Computed values

* Ca₄SnSe₅ (C2/m), holes in the valence band: HSE06 + spin-orbit coupling absolute Seebeck coefficient S(T = 300 K) at doping level N = 1e+18 cm⁻³ 599 uV/K, absolute Seebeck coefficient S(T = 300 K) at doping level N = 1e+19 cm⁻³ 401 uV/K, absolute Seebeck coefficient S(T = 300 K) at doping level N = 1e+20 cm⁻³ 209 uV/K, absolute Seebeck coefficient S(T = 300 K) at doping level N = 1e+21 cm⁻³ 66 uV/K
* Zr₃CP (Cmcm): r2SCAN imaginary part of the interband dielectric function at 0.5 eV 34, imaginary part of the interband dielectric function at 0.75 eV 29, imaginary part of the interband dielectric function at 1 eV 32, imaginary part of the interband dielectric function at 1.25 eV 28, imaginary part of the interband dielectric function at 1.5 eV 25, imaginary part of the interband dielectric function at 2 eV 18
* MnInCrO4 (Imma): r2SCAN+U hull distance 36 meV atom⁻¹, crystal density 5.66 g/cm³
* CaScAuB3C3Bi (R3), (01-18) surface: r2SCAN γ_surf 1.12 J m⁻²
* rocksalt mercury selenide (Fm-3m): G0W0 from r2SCAN inelastic lifetime τ of 2 eV electrons in the G0W0 approximation 7.5 fs, λ_IMFP of electrons at an energy of 2 eV (G0W0) 7.5 nm, λ_IMFP of electrons at an energy of 5 eV (G0W0) 3.5 nm, τh at 2 eV (G₀W₀) 3.0 fs, hole IMFP at 2 eV (G0W0) 2.5 nm
* LaYbS₃ (Pnma): r2SCAN average Bader charge of La 1.97 e, average Bader charge of Yb 1.86 e, average Bader charge of S -1.27 e
* amorphous Ge25Ga8Te67: r2SCAN+rVV10 (remark: a learned potential made the glass; this method failed its lab check; its conductivities tend to be low) Allen-Feldman thermal conductivity at 100 K 0.127 W m-1 K-1, Allen-Feldman thermal conductivity at 150 K 0.131 W m-1 K-1, Allen-Feldman thermal conductivity at 200 K 0.133 W m-1 K-1, Allen-Feldman thermal conductivity at 250 K 0.134 W m-1 K-1, Allen-Feldman thermal conductivity at 400 K 0.135 W m-1 K-1, Allen-Feldman thermal conductivity at 500 K 0.135 W m-1 K-1
* Y₃Ni₁₃Ru₂ (Cmmm), (130)-oriented surface: r2SCAN γ_surf 2.19 J m⁻²
* SnGe3Pb6 (I-4m2): HSE06 lowest q = 0 optical phonon frequency ν_opt (minus sign if imaginary) 16.18 1/cm
* Cs₂Au₂TiTe₄ (C222), absolute temperature 300 K: r2SCAN+rVV10 intragrain lattice thermal conductivity along a for a grain size of 100 nm 0.36 W m-1 K-1, intragranular κ_lat along the b axis (grain size 100 nm) 0.30 W m-1 K-1, single-grain lattice thermal conductivity κl (c axis, 100 nm grain) 0.35 W m-1 K-1
* Zr₄GeSi (I422): HSE06 computed bandgap 0.00 eV
* glassy O₄₅.₄₅Hf₁₈.₁₈Si₁₈.₁₈N₁₈.₁₈, N self-interstitial, mean across sites: HSE06 (remark: this method failed its lab check in oxides; a learned potential made the glass) (0/3−) thermodynamic transition level above the valence band edge 2.28 eV, (0/3−) thermodynamic transition level below the conduction band edge 2.11 eV, (+/3−) thermodynamic transition level above the valence band edge 2.19 eV, (+/3−) thermodynamic transition level below the conduction band edge 2.20 eV
* CdZnTe₂ (Cm), In dopant on a Cd site, Wyck. 2a, frac. coords. 0 0 0: HSE06 (remark: further charges may be stable) (+/−) thermodynamic transition level above the valence band edge 1.75 eV, (+/−) thermodynamic transition level below the conduction band edge 0.09 eV
* Hf₂ZrS₆ (P-31m): r2SCAN+D3(BJ) volume 22.4 Å³/atom
* Rb₂AuF (Pnma): r2SCAN+rVV10 Rb 4p PDOS per atom integrated over occupied states 6.0, mean energy of the filled rubidium 4p states measured from the valence band edge -9.75 eV, Au 5d PDOS per atom integrated over occupied states 10, mean energy of the filled gold 5d states measured from the valence band edge -1.29 eV, F 2p PDOS per atom integrated over occupied states 5.9, mean energy of the filled fluorine 2p states measured from the valence band edge -2.41 eV
* BaInBi2 (C2/c): r2SCAN+rVV10 elastic constant C46 3.6 GPa
* glassy Si₀.₈₂Al₀.₁₁B₀.₀₇O₁.₆₄N₀.₁₈: r2SCAN+rVV10 (remark: a learned potential made the glass) mass per unit volume 2.340 g/cm³, elastic modulus (E) 78.804 GPa, average coordination number of the cations 3.921, average bond length 1.637 angstrom, per-atom formation energy -2.710 eV per atom
* TiNiAl₂ (Cmcm): mBEEF density of states within about 0.2 eV of the Fermi energy 0.534 states/eV per atom
* Ta₅W₄Ru (P4/mmm): r2SCAN heat of formation -0.20 eV per atom
* MoRu3 (P-6m2): r2SCAN K0 315 GPa
* Y4C7 (P21/c): r2SCAN Y phonon band center 164 1/cm, C phonon band center 617 1/cm
* CsPbPuS₃ (P2₁/m): r2SCAN+rVV10 hull distance 54 meV atom⁻¹, E_coh per atom 4.28 eV per atom, crystal density 6.14 g/cm³, formation enthalpy with spin-orbit coupling -1.428 eV per atom
* CdZn₃S₄ (Pmn2₁), (010)-oriented surface: r2SCAN+rVV10 γ_surf 0.61 J m⁻²
* Sr₃La₃P₃TeSe₂ (Cm): SevenNet-l3i5 (machine-learned potential) K0 52 GPa
* YAc₃Be₄O₁₀ (P1): r2SCAN modulus of rigidity 77 GPa, elastic modulus (E) 197 GPa
* Na₃Ca₂NbO₆ (Fddd): r2SCAN computed direct gap Eg^dir 4.30 eV
* CaZnSi2 (Cmcm): r2SCAN imaginary part of the interband dielectric function at 3 eV 17, imaginary part of the interband dielectric function at 5 eV 8.1
* Cs₃RbAu₄ (Pm-3m): HSE06 computed bandgap 2.31 eV
* Ba₂PN₃ (P-1): HSE06 high-frequency dielectric constant 4.83, refractive index n 2.20, birefringence 0.191, below-bandgap Fresnel reflectance 0.140, electronic part of the polarisability (αel) 13.8 Å³ per formula unit
* InAlSb₂ (I-42d), Sb self-interstitial: r2SCAN+rVV10 with HSE06 band edges (remark: further charges may be stable) unpaired electron count at charge +3 0.00, unpaired electron count at charge +1 0.00, unpaired electron count at charge 0 1, unpaired electron count at charge -1 0.00
* glassy Ge₃₆Se₄₂S₂₂ (at.%): r2SCAN+rVV10 (remark: a learned potential made the glass) high-frequency dielectric constant ε∞ 6.01, static dielectric constant 8.99
* RbHoMgBr₆ (P-31c): r2SCAN+rVV10 (remark: 4f levels left out) hull distance 22 meV atom⁻¹, crystal density 3.95 g/cm³